Simulation summary

La2GaN3 (C2/c), C-for-N substitution, Wyck. 4e, frac. coords [0, 0.99, 0.25] by r2SCAN with HSE06 band edges → N_unpaired (q = +3) 0.00, N_unpaired (q = 0) 1, N_unpaired (q = -1) 0.00
AgAlTeSe (I212121), Mn on Al's site by r2SCAN+rVV10 with HSE06 band edges (remark: further charges may be stable) → N_unpaired (q = 0) 4, N_unpaired (q = -1) 5
beta-NaFeO2-type CdGeN2, N-on-Ge antisite by r2SCAN with HSE06 band edges → N_unpaired (q = +1) 0.00, N_unpaired (q = 0) 1
CsOH·3H2O (P21/c), Sr on Cs's site by r2SCAN+rVV10 with HSE06 band edges → N_unpaired (q = +1) 0.00, N_unpaired (q = 0) 1
inverse spinel Zn2SnO4 (Imma), O vacancy, site 8h at 0 0.02 0.23 by r2SCAN with HSE06 band edges (remark: further charges may be stable) → N_unpaired (q = +2) 0.00, N_unpaired (q = +1) 1, N_unpaired (q = 0) 0.00
CdZn2S3 (Cc), S-on-Cd antisite by r2SCAN with HSE06 band edges → N_unpaired (q = +2) 0.00, N_unpaired (q = +1) 1, N_unpaired (q = 0) 0.00, N_unpaired (q = -1) 1, N_unpaired (q = -2) 0.00
Ca4TiN4 (P-1), Co-for-Ti substitution by r2SCAN with HSE06 band edges → N_unpaired (q = +2) 1, N_unpaired (q = +1) 0.00, N_unpaired (q = 0) 5, N_unpaired (q = -1) 4, N_unpaired (q = -2) 3
SiC (P3m1), B-for-Si substitution, Wyckoff position 1b at (1/3, 2/3, 0.2) by r2SCAN with HSE06 band edges (remark: further charges may be stable) → N_unpaired (q = 0) 1, N_unpaired (q = -1) 0.00
tetragonal KHF2, Ba-for-K substitution by r2SCAN with HSE06 band edges (remark: further charges may be stable) → N_unpaired (q = +1) 0.00, N_unpaired (q = 0) 1
rhombohedral GaF3, Li interstitial by r2SCAN with HSE06 band edges (remark: further charges may be stable) → N_unpaired (q = +1) 0.00, N_unpaired (q = 0) 1
Mg2AsN3 (Cmc21), As-on-Mg antisite by r2SCAN with HSE06 band edges (remark: further charges may be stable) → N_unpaired (q = +3) 0.00, N_unpaired (q = +1) 0.00, N_unpaired (q = 0) 1, N_unpaired (q = -1) 0.00
fluorite CeO2, Y-for-Ce substitution by r2SCAN with HSE06 band edges (remark: further charges may be stable) → N_unpaired (q = +2) 1, N_unpaired (q = +1) 0.00, N_unpaired (q = -1) 0.00